## tetragonal RuIr (space group P4/mmm)
PET-OMAD-S (machine-learned potential) results
vt (polycrystal): 3.787 km/s
ΘD (elastic): 520.5 K

## γ2′-AuCd
PBEsol results
vt (polycrystal): 1.260 km/s
ΘD (elastic): 161.5 K